[r2SCAN] KNaThF₆ [P-3]: effective mass of holes in the a–b plane = 16 m_e, c-axis hole mass mh,c = 11 m_e
[PBEsol] Al2PSb [P3m1], -3% uniaxial strain along [11-20]: strain energy per atom = 7.016 meV atom⁻¹, uniaxial stress (tension positive) = -3.074 GPa